Simulation summary

BaTiO₃/SrZrO₃ interface, (001) orientation, at the in-plane lattice constant of Y₀.₅Bi₀.₅Al₀.₂₅Lu₀.₇₅O₃ / a dielectric-dependent hybrid+SOC / hole barrier from the first layer into the second: 0.895 eV / computed first layer's gap: 3.148 eV / computed second layer's gap: 5.880 eV
CdₓMg₁₋ₓTe (x = 0.625)/InSb interface, (110) orientation, at the in-plane lattice constant of InSb / HSE06+SOC / hole barrier from the first layer into the second: -0.987 eV / computed first layer's gap: 1.823 eV / computed second layer's gap: 0.077 eV
SrTiO₃/BaₓPb₁₋ₓTiO₃ (x = 0.5) interface, (001) orientation, at the in-plane lattice constant of SrTiO₃ / a dielectric-dependent hybrid+SOC / hole barrier from the first layer into the second: -0.791 eV / computed first layer's gap: 3.447 eV / computed second layer's gap: 2.465 eV
GaN/AlₓGa₁₋ₓN (x = 0.375) interface, (0001) orientation, at the in-plane lattice constant of GaN / HSE06+SOC (remark: this method failed a lab check: barrier for holes) / hole barrier from the first layer into the second: 0.242 eV